DFT results

Cr2Na2O7 [No. 12] by B3LYP -> energy of formation -1.9 eV per atom [lab value: Cr2Na2O7 (P-1): formation enthalpy = -1978.6 kJ/mol (298 K)]